Simulation summary

| crystal | case | functional | remark | result |
|---|---|---|---|---|
| cubic gallium antimonide | Si–Te complex (Si_Sb–Te_Sb) | HSE06 hybrid DFT | - | M_tot (q = 0) 0 Bohr magnetons |
| β-silicon nitride | Ti–H complex (Ti_Si–Hᵢ) | HSE06 hybrid DFT | some electrons of Ti_Si–H_i(-3) may be the host's own | M_tot (q = -3) 0 Bohr magnetons |